First-principles data

r2SCAN predicts that Sr3Zn2Sb4 (space group C2/m) (element: Sb) has a range of the isomer shifts of ¹²¹Sb's sites of 0.38 mm/s and a quadrupole coupling of ¹²¹Sb of 16.65 mm/s.